Q: What does HSE06 hybrid DFT give for amorphous Ge32Se44.9S23.1 (remark: a learned potential made the glass)?
A: The calculated gap without tail states is 2.511 eV.

Q: What does HSE06 hybrid DFT give for amorphous Si–As–Te (15 at.% Si, 14 at.% As and 71 at.% Te) (remark: a learned potential made the glass)?
A: The calculated gap without tail states is 1.510 eV.